## ordered Hf0.5Zr0.5Pd (Pmc21)
DFT-r2SCAN results
interband ε2 (3 eV): 9.3
interband ε2 (5 eV): 9.9

## SrPtBi2 (Cmcm)
r2SCAN+rVV10 results
interband ε2 (0.5 eV): 58
interband ε2 (0.75 eV): 45
interband ε2 (1 eV): 25
interband ε2 (1.25 eV): 21
interband ε2 (1.5 eV): 16
interband ε2 (2 eV): 12

## Sn4In4Sr3 (Immm)
DFT-r2SCAN results
interband ε2 (0.5 eV): 56
interband ε2 (0.75 eV): 40
interband ε2 (1 eV): 37
interband ε2 (1.25 eV): 37
interband ε2 (1.5 eV): 30
interband ε2 (2 eV): 22

## Al2GaPt8 (Immm)
DFT-r2SCAN results
interband ε2 (3 eV): 13
interband ε2 (5 eV): 6.3

## PbAgY (P-62m)
DFT-r2SCAN results
interband ε2 (0.5 eV): 22
interband ε2 (0.75 eV): 18
interband ε2 (1 eV): 24
interband ε2 (1.25 eV): 26
interband ε2 (1.5 eV): 25
interband ε2 (2 eV): 22

## MgZn2Ga2 (I4/mmm)
DFT-r2SCAN results
interband ε2 (0.5 eV): 16
interband ε2 (0.75 eV): 22
interband ε2 (1 eV): 14
interband ε2 (1.25 eV): 17
interband ε2 (1.5 eV): 50
interband ε2 (2 eV): 45

## AlInSr (C2/m)
DFT-r2SCAN results
interband ε2 (0.5 eV): 22
interband ε2 (0.75 eV): 24
interband ε2 (1 eV): 29
interband ε2 (1.25 eV): 28
interband ε2 (1.5 eV): 26
interband ε2 (2 eV): 31

## ScBaGe (P4/nmm)
DFT-r2SCAN results
interband ε2 (0.5 eV): 23
interband ε2 (0.75 eV): 14
interband ε2 (1 eV): 9.5
interband ε2 (1.25 eV): 7.9
interband ε2 (1.5 eV): 7.0
interband ε2 (2 eV): 13

## CaHfNbIr2 (I-4m2)
DFT-r2SCAN results
interband ε2 (0.5 eV): 48
interband ε2 (0.75 eV): 38
interband ε2 (1 eV): 30
interband ε2 (1.25 eV): 17
interband ε2 (1.5 eV): 15
interband ε2 (2 eV): 12

## Ta2S3 (P21/m)
DFT-r2SCAN results
interband ε2 (0.5 eV): 33
interband ε2 (0.75 eV): 22
interband ε2 (1 eV): 17
interband ε2 (1.25 eV): 14
interband ε2 (1.5 eV): 9.0
interband ε2 (2 eV): 7.1

## AgRu2MgY4 (R-3m)
DFT-r2SCAN results
interband ε2 (0.5 eV): 37
interband ε2 (0.75 eV): 33
interband ε2 (1 eV): 26
interband ε2 (1.25 eV): 22
interband ε2 (1.5 eV): 20
interband ε2 (2 eV): 14

## Bi4La8AsTe3 (R-3m)
r2SCAN+rVV10 results
interband ε2 (0.5 eV): 3.4
interband ε2 (0.75 eV): 1.3
interband ε2 (1 eV): 0.77
interband ε2 (1.25 eV): 1.1
interband ε2 (1.5 eV): 4.4
interband ε2 (2 eV): 7.0

## ZnPt5Ge (P4/mmm)
DFT-r2SCAN results
interband ε2 (0.5 eV): 57
interband ε2 (0.75 eV): 38
interband ε2 (1 eV): 25
interband ε2 (1.25 eV): 36
interband ε2 (1.5 eV): 41
interband ε2 (2 eV): 24

## ordered Sr0.5Ca0.5Au (P4/mmm)
DFT-r2SCAN results
interband ε2 (0.5 eV): 22
interband ε2 (0.75 eV): 7.8
interband ε2 (1 eV): 4.6
interband ε2 (1.25 eV): 4.2
interband ε2 (1.5 eV): 3.9
interband ε2 (2 eV): 3.5

## Zn3AgZr12 (P4/mmm)
DFT-r2SCAN results
interband ε2 (3 eV): 12
interband ε2 (5 eV): 5.8

## ZrScPSe (R3m)
DFT-r2SCAN results
interband ε2 (0.5 eV): 74
interband ε2 (0.75 eV): 43
interband ε2 (1 eV): 29
interband ε2 (1.25 eV): 21
interband ε2 (1.5 eV): 16
interband ε2 (2 eV): 9.0

## AlPdNiMn (F-43m)
DFT-r2SCAN results
interband ε2 (0.5 eV): 11
interband ε2 (0.75 eV): 7.3
interband ε2 (1 eV): 9.8
interband ε2 (1.25 eV): 9.0
interband ε2 (1.5 eV): 6.0
interband ε2 (2 eV): 9.9

## Zn2Cu4Zr3 (P-3m1)
DFT-r2SCAN results
interband ε2 (0.5 eV): 55
interband ε2 (0.75 eV): 48
interband ε2 (1 eV): 40
interband ε2 (1.25 eV): 39
interband ε2 (1.5 eV): 25
interband ε2 (2 eV): 15

## CuPd2Sc4 (R-3m)
DFT-r2SCAN results
interband ε2 (0.5 eV): 102
interband ε2 (0.75 eV): 55
interband ε2 (1 eV): 30
interband ε2 (1.25 eV): 20
interband ε2 (1.5 eV): 12
interband ε2 (2 eV): 8.9

## IrRh2Sc3 (P-3m1)
DFT-r2SCAN results
interband ε2 (3 eV): 6.4
interband ε2 (5 eV): 16

## Sr2MgCu2 (Immm)
DFT-r2SCAN results
interband ε2 (0.5 eV): 56
interband ε2 (0.75 eV): 48
interband ε2 (1 eV): 35
interband ε2 (1.25 eV): 25
interband ε2 (1.5 eV): 15
interband ε2 (2 eV): 8.3

## BiGa2Pt3 (Cmcm)
DFT-r2SCAN results
interband ε2 (3 eV): 11
interband ε2 (5 eV): 8.8

## Zr2TaGe2 (P4/mbm)
DFT-r2SCAN results
interband ε2 (3 eV): 14
interband ε2 (5 eV): 10

## In2Ni3Mg2 (R-3m)
DFT-r2SCAN results
interband ε2 (0.5 eV): 38
interband ε2 (0.75 eV): 57
interband ε2 (1 eV): 38
interband ε2 (1.25 eV): 24
interband ε2 (1.5 eV): 19
interband ε2 (2 eV): 11